| crystal | symmetry | case | method | vacuum work function [eV] |
|---|---|---|---|---|
| hexagonal Mg-Pd compound Mg$_{5}$Pd$_{2}$(10-11) slab | P6$_{3}$/mmc | half a layer of Mg termination above Mg and 2 Pd | r2SCAN | 3.60 |